Simulation summary

barium orthovanadate (R-3m, No. 166) / r2SCAN+rVV10 / unit cell volume (hexagonal axes, 39 atoms): 609.6 Å³